Computed values

We ran r²SCAN+rVV10 on NiY6Te2 (P-62m, hexagonal) and found that its plasma frequency ωp is 1.74 eV, its rms electron group velocity at EF is 2.21 ×10⁵ m/s, its ρλ is 38.7 ×10⁻¹⁶ Ω m², its minimum plasma energy ħω_p is 0.90 eV, its maximum plasma frequency is 2.73 eV and its product of resistivity and electron mean free path along the most favourable axis is 16.7 ×10⁻¹⁶ Ω m².

We ran r2SCAN on SnIn5Mg4 (P4/mmm, tetragonal) and found that its plasma frequency ωp is 7.56 eV, its rms electron group velocity at EF is 11.0 ×10⁵ m/s, its ρλ is 10.4 ×10⁻¹⁶ Ω m², its minimum plasma energy ħω_p is 6.75 eV, its maximum plasma frequency is 7.94 eV and its product of resistivity and electron mean free path along the most favourable axis is 9.84 ×10⁻¹⁶ Ω m².